* La6S5 [C2/m]: r²SCAN+rVV10 imaginary part of the dielectric constant due to interband transitions at 3 eV 3.8, imaginary part of the dielectric constant due to interband transitions at 5 eV 2.9
* Rh3PdZn4 [P4/mmm]: r²SCAN imaginary part of the dielectric constant due to interband transitions at 0.5 eV 38, imaginary part of the dielectric constant due to interband transitions at 0.75 eV 23, imaginary part of the dielectric constant due to interband transitions at 1 eV 19, imaginary part of the dielectric constant due to interband transitions at 1.25 eV 15, imaginary part of the dielectric constant due to interband transitions at 1.5 eV 15, imaginary part of the dielectric constant due to interband transitions at 2 eV 15
* NbWMoCr [F-43m]: r²SCAN imaginary part of the dielectric constant due to interband transitions at 0.5 eV 58, imaginary part of the dielectric constant due to interband transitions at 0.75 eV 38, imaginary part of the dielectric constant due to interband transitions at 1 eV 39, imaginary part of the dielectric constant due to interband transitions at 1.25 eV 42, imaginary part of the dielectric constant due to interband transitions at 1.5 eV 30, imaginary part of the dielectric constant due to interband transitions at 2 eV 25
* Y2ZrInO [P4/mmm]: r²SCAN imaginary part of the dielectric constant due to interband transitions at 0.5 eV 30, imaginary part of the dielectric constant due to interband transitions at 0.75 eV 35, imaginary part of the dielectric constant due to interband transitions at 1 eV 26, imaginary part of the dielectric constant due to interband transitions at 1.25 eV 23, imaginary part of the dielectric constant due to interband transitions at 1.5 eV 24, imaginary part of the dielectric constant due to interband transitions at 2 eV 22
* Y2IrZn [P21/m]: r²SCAN imaginary part of the dielectric constant due to interband transitions at 3 eV 12, imaginary part of the dielectric constant due to interband transitions at 5 eV 6.0
* Mn5SiP2 [Immm]: r²SCAN imaginary part of the dielectric constant due to interband transitions at 3 eV 12, imaginary part of the dielectric constant due to interband transitions at 5 eV 8.5
* BiPdSnO6 [P-31c]: r²SCAN imaginary part of the dielectric constant due to interband transitions at 3 eV 4.6, imaginary part of the dielectric constant due to interband transitions at 5 eV 5.3
* Ti3Nb2Mo3 [Immm]: r²SCAN imaginary part of the dielectric constant due to interband transitions at 0.5 eV 123, imaginary part of the dielectric constant due to interband transitions at 0.75 eV 66, imaginary part of the dielectric constant due to interband transitions at 1 eV 39, imaginary part of the dielectric constant due to interband transitions at 1.25 eV 30, imaginary part of the dielectric constant due to interband transitions at 1.5 eV 27, imaginary part of the dielectric constant due to interband transitions at 2 eV 27
* Y2Pd3GaAl4 [P-4m2]: r²SCAN imaginary part of the dielectric constant due to interband transitions at 0.5 eV 76, imaginary part of the dielectric constant due to interband transitions at 0.75 eV 53, imaginary part of the dielectric constant due to interband transitions at 1 eV 29, imaginary part of the dielectric constant due to interband transitions at 1.25 eV 20, imaginary part of the dielectric constant due to interband transitions at 1.5 eV 21, imaginary part of the dielectric constant due to interband transitions at 2 eV 10
* TiGa2 [Cmmm]: r²SCAN imaginary part of the dielectric constant due to interband transitions at 3 eV 16, imaginary part of the dielectric constant due to interband transitions at 5 eV 19
* ZrPt9Sb2 [P4/mmm]: r²SCAN imaginary part of the dielectric constant due to interband transitions at 3 eV 20, imaginary part of the dielectric constant due to interband transitions at 5 eV 10
* TiPd5 [Cmmm]: r²SCAN imaginary part of the dielectric constant due to interband transitions at 0.5 eV 44, imaginary part of the dielectric constant due to interband transitions at 0.75 eV 45, imaginary part of the dielectric constant due to interband transitions at 1 eV 49, imaginary part of the dielectric constant due to interband transitions at 1.25 eV 39, imaginary part of the dielectric constant due to interband transitions at 1.5 eV 40, imaginary part of the dielectric constant due to interband transitions at 2 eV 42
* Mg14SiBi [Amm2]: r²SCAN imaginary part of the dielectric constant due to interband transitions at 0.5 eV 181, imaginary part of the dielectric constant due to interband transitions at 0.75 eV 110, imaginary part of the dielectric constant due to interband transitions at 1 eV 73, imaginary part of the dielectric constant due to interband transitions at 1.25 eV 48, imaginary part of the dielectric constant due to interband transitions at 1.5 eV 30, imaginary part of the dielectric constant due to interband transitions at 2 eV 15
* Ca4CuGa3 [Pmm2]: r²SCAN imaginary part of the dielectric constant due to interband transitions at 0.5 eV 44, imaginary part of the dielectric constant due to interband transitions at 0.75 eV 37, imaginary part of the dielectric constant due to interband transitions at 1 eV 32, imaginary part of the dielectric constant due to interband transitions at 1.25 eV 20, imaginary part of the dielectric constant due to interband transitions at 1.5 eV 14, imaginary part of the dielectric constant due to interband transitions at 2 eV 11
* V4NiGa [Cmmm]: r²SCAN imaginary part of the dielectric constant due to interband transitions at 0.5 eV 74, imaginary part of the dielectric constant due to interband transitions at 0.75 eV 66, imaginary part of the dielectric constant due to interband transitions at 1 eV 41, imaginary part of the dielectric constant due to interband transitions at 1.25 eV 34, imaginary part of the dielectric constant due to interband transitions at 1.5 eV 30, imaginary part of the dielectric constant due to interband transitions at 2 eV 21
* Sc2Ir5B2P [P4/mbm]: r²SCAN imaginary part of the dielectric constant due to interband transitions at 0.5 eV 31, imaginary part of the dielectric constant due to interband transitions at 0.75 eV 26, imaginary part of the dielectric constant due to interband transitions at 1 eV 24, imaginary part of the dielectric constant due to interband transitions at 1.25 eV 16, imaginary part of the dielectric constant due to interband transitions at 1.5 eV 16, imaginary part of the dielectric constant due to interband transitions at 2 eV 19
* Nb4SnC2Bi [P-6m2]: r²SCAN imaginary part of the dielectric constant due to interband transitions at 0.5 eV 65, imaginary part of the dielectric constant due to interband transitions at 0.75 eV 39, imaginary part of the dielectric constant due to interband transitions at 1 eV 42, imaginary part of the dielectric constant due to interband transitions at 1.25 eV 34, imaginary part of the dielectric constant due to interband transitions at 1.5 eV 29, imaginary part of the dielectric constant due to interband transitions at 2 eV 18
* YSc2AgN [P4/mmm]: r²SCAN imaginary part of the dielectric constant due to interband transitions at 3 eV 7.6, imaginary part of the dielectric constant due to interband transitions at 5 eV 7.6
* La6Ru2Pd [C2/m]: r²SCAN imaginary part of the dielectric constant due to interband transitions at 0.5 eV 48, imaginary part of the dielectric constant due to interband transitions at 0.75 eV 30, imaginary part of the dielectric constant due to interband transitions at 1 eV 25, imaginary part of the dielectric constant due to interband transitions at 1.25 eV 22, imaginary part of the dielectric constant due to interband transitions at 1.5 eV 18, imaginary part of the dielectric constant due to interband transitions at 2 eV 19
* Zr2As2TeSe [Imm2]: r²SCAN imaginary part of the dielectric constant due to interband transitions at 3 eV 13, imaginary part of the dielectric constant due to interband transitions at 5 eV 13
* Y2PdGe3 [Pmm2]: r²SCAN imaginary part of the dielectric constant due to interband transitions at 3 eV 13, imaginary part of the dielectric constant due to interband transitions at 5 eV 8.5
* MgCuZn4 [Pmma]: r²SCAN imaginary part of the dielectric constant due to interband transitions at 3 eV 12, imaginary part of the dielectric constant due to interband transitions at 5 eV 2.9
* La2MgAu3Ga4 [P-4m2]: r²SCAN imaginary part of the dielectric constant due to interband transitions at 0.5 eV 48, imaginary part of the dielectric constant due to interband transitions at 0.75 eV 35, imaginary part of the dielectric constant due to interband transitions at 1 eV 24, imaginary part of the dielectric constant due to interband transitions at 1.25 eV 19, imaginary part of the dielectric constant due to interband transitions at 1.5 eV 18, imaginary part of the dielectric constant due to interband transitions at 2 eV 17
* CaAs2 [Pnma]: r²SCAN imaginary part of the dielectric constant due to interband transitions at 0.5 eV 7.1, imaginary part of the dielectric constant due to interband transitions at 0.75 eV 6.7, imaginary part of the dielectric constant due to interband transitions at 1 eV 8.5, imaginary part of the dielectric constant due to interband transitions at 1.25 eV 6.8, imaginary part of the dielectric constant due to interband transitions at 1.5 eV 7.5, imaginary part of the dielectric constant due to interband transitions at 2 eV 9.6